Within r2SCAN, cubic MnFePtGa (F-43m, #216) (remark: doubtful) is found to have a cell volume V (Z = 4) of 218.9 Å³.